Computed values

crystal  space group  functional  remark  magnetic moment per formula unit [μB]
cesium nickel selenide Cs3Ni2Se4  P-1, triclinic  DFT-r2SCAN  the magnetic order is undecided  0.00